Computed values

According to r2SCAN+rVV10, V9O8Cl2 in R-3m (remark: the magnetic order is undecided) has a magnetization M of 0.16 μ_B/atom.
At the r²SCAN level, V5CN4 in P-6m2 (remark: the magnetic order is undecided) shows a magnetization M of 0.06 μ_B/atom.
According to r2SCAN+U, AgUF6 in R-3 (remark: the magnetic order is undecided) has a magnetization M of 0.12 μ_B/atom.
According to r2SCAN+U, Cs2RbFeF6 in Fm-3m (remark: the magnetic order is undecided) has a magnetization M of 0.50 μ_B/atom.
At the HSE level, ordered Cs0.5K1.5O in P-3m1 shows a magnetization M of 0.00 μ_B/atom.
According to r2SCAN+rVV10, C49 zirconium disilicide has a magnetization M of 0.00 μ_B/atom.
According to r²SCAN, SrAlPbH in P3m1 has a magnetization M of 0.00 μ_B/atom.
At the HSEsol level, AgBiSnSe3 in R3m shows a magnetization M of 0.00 μ_B/atom.
At the r²SCAN level, RbCa2H5 in I4/mcm shows a magnetization M of 0.00 μ_B/atom.
At the r2SCAN+U level, Rb2CrF6 in P-3m1 (remark: the magnetic order is undecided) shows a magnetization M of 0.22 μ_B/atom.
At the r²SCAN level, Sr5CaSn3 in P3m1 shows a magnetization M of 0.00 μ_B/atom.
According to rev-vdW-DF2, thallium indium diselenide in Cmc2_1 has a magnetization M of 0.00 μ_B/atom.
According to r²SCAN, LiMn2Ti3O8 in R3m has a magnetization M of 0.00 μ_B/atom.
At the GGA-PBEsol level, Li6Pt7Al16 in Fm-3m shows a magnetization M of 0.00 μ_B/atom.
At the r²SCAN level, RbB2F7 in C2 shows a magnetization M of 0.00 μ_B/atom.
At the r²SCAN level, YMgPb in P4/nmm shows a magnetization M of 0.28 μ_B/atom.
According to r²SCAN, LaOs2Al2C in P4/mmm has a magnetization M of 0.00 μ_B/atom.
According to r2SCAN+D3, MgZr6I12 in R-3 has a magnetization M of 0.00 μ_B/atom.
At the r2SCAN+rVV10 level, Au12S3Br4 in Fmm2 shows a magnetization M of 0.00 μ_B/atom.
At the r²SCAN level, NaLiAg2I4 in I-4m2 shows a magnetization M of 0.00 μ_B/atom.
At the r2SCAN+D4 level, TiSbI3Br4 in P6_3mc shows a magnetization M of 0.00 μ_B/atom.
According to r²SCAN, MgTiB4 in Immm has a magnetization M of 0.00 μ_B/atom.
At the r²SCAN level, MgNi3B2 in P6_422 shows a magnetization M of 0.00 μ_B/atom.
According to r2SCAN+rVV10, KNi3TlS2 in R-3m has a magnetization M of 0.00 μ_B/atom.
At the r2SCAN+U level, potassium iron(II) fluoride in Ibam shows a magnetization M of 0.00 μ_B/atom.
According to r2SCAN+rVV10, LiCuNbBr7 in P1 has a magnetization M of 0.00 μ_B/atom.
According to HSE, GaSnGeP in R3m has a magnetization M of 0.00 μ_B/atom.
According to r²SCAN, CaMgZn4As4 in P-3m1 has a magnetization M of 0.00 μ_B/atom.
At the r²SCAN level, EuZrSiO5 in C2/c (remark: the magnetic order is undecided) shows a magnetization M of 0.88 μ_B/atom.
According to r²SCAN, PbSi3O8 in Immm has a magnetization M of 0.00 μ_B/atom.
At the r²SCAN level, RbBa3(N3)Te3 in P21/c shows a magnetization M of 0.00 μ_B/atom.
At the r2SCAN+rVV10 level, CsRbTe in P-62m shows a magnetization M of 0.00 μ_B/atom.